DFT results

According to r²SCAN, PtPbBiO6 [P312] (-1.2% (0001) biaxial strain) has a strain perpendicular to the (0001) plane of 1.788 %.